DFT results

| Crystal | Space group | Functional | Remark | Energy of mixing from TlAsF4 and TlPF4 in the C2 structure [meV/atom] |
|---|---|---|---|---|
| Tl₂AsPF₈ | C2 | HSE06 | doubtful: it includes the strain energy of another functional's geometry | 4.188 |